{"compound": "O3-NaRhO2", "space_group": "R-3m", "system": "substitutional Ho impurity at the Na site, at the allowed chemical potentials that minimize its formation energy", "method": "r²SCAN with HSE06 band edges", "remark": "further charges may be stable", "formation energy with Fermi level at valence band top (charge +1) [eV]": 1.69}
{"compound": "Al4SnSe7", "space_group": "Pc", "system": "substitutional Fe impurity at the Al site, 2a site at x = 0.5, y = 0.07, z = 0.0, growth conditions giving the lowest defect formation energy", "method": "r²SCAN+rVV10 with HSE06 band edges", "remark": "further charges may be stable", "formation energy with Fermi level at valence band top (charge 0) [eV]": 0.57, "formation energy with Fermi level at valence band top (charge -1) [eV]": 1.95, "formation energy with Fermi level at valence band top (charge -2) [eV]": 4.76, "formation energy with Fermi level at valence band top (charge -3) [eV]": 8.14}
{"compound": "Ba2Ge", "space_group": "Pnma", "system": "substitutional K impurity at the Ba site, Wyckoff 4c, x = 0.02, y = 0.25, z = 0.17, in the chemical potential limit that most favors the defect", "method": "r²SCAN with HSE06 band edges", "formation energy with Fermi level at valence band top (charge 0) [eV]": 0.56, "formation energy with Fermi level at valence band top (charge -1) [eV]": 0.56}
{"compound": "brookite TiO2", "space_group": "Pbca", "system": "substitutional S impurity at the O site, Wyckoff 8c, x = 0.18, y = 0.51, z = 0.35, in the chemical potential limit that most favors the defect", "method": "r²SCAN with HSE06 band edges", "remark": "further charges may be stable", "formation energy with Fermi level at valence band top (charge +4) [eV]": -7.20, "formation energy with Fermi level at valence band top (charge +2) [eV]": -2.15}
{"compound": "NdEr3S6", "space_group": "P21/m", "system": "substitutional Zr impurity at the Er site, Wyckoff site 2e at 0.68, 0.25, 0.0, growth conditions giving the lowest defect formation energy", "method": "r²SCAN with HSE06 band edges", "remark": "further charges may be stable", "formation energy with Fermi level at valence band top (charge +1) [eV]": -1.47, "formation energy with Fermi level at valence band top (charge 0) [eV]": 0.29}
{"compound": "LaTa3O9", "space_group": "C2/m", "system": "H interstitial, at the allowed chemical potentials that minimize its formation energy", "method": "r²SCAN with HSE06 band edges", "formation energy with Fermi level at valence band top (charge +1) [eV]": -2.43, "formation energy with Fermi level at valence band top (charge 0) [eV]": 1.36, "formation energy with Fermi level at valence band top (charge -1) [eV]": 5.54}
{"compound": "zinc-blende MgTe", "system": "substitutional F impurity at the Te site, at the allowed chemical potentials that minimize its formation energy", "method": "r²SCAN+rVV10 with HSE06 band edges", "formation energy with Fermi level at valence band top (charge +1) [eV]": -0.04, "formation energy with Fermi level at valence band top (charge 0) [eV]": 2.29, "formation energy with Fermi level at valence band top (charge -1) [eV]": 4.68, "formation energy with Fermi level at valence band top (charge -2) [eV]": 8.33}
{"compound": "BaS2", "space_group": "C2/c", "system": "S vacancy defect, at the allowed chemical potentials that minimize its formation energy", "method": "r²SCAN+rVV10 with HSE06 band edges", "formation energy with Fermi level at valence band top (charge 0) [eV]": 0.94, "formation energy with Fermi level at valence band top (charge -1) [eV]": 3.08, "formation energy with Fermi level at valence band top (charge -2) [eV]": 5.08, "formation energy with Fermi level at valence band top (charge -3) [eV]": 7.14, "formation energy with Fermi level at valence band top (charge -4) [eV]": 8.70}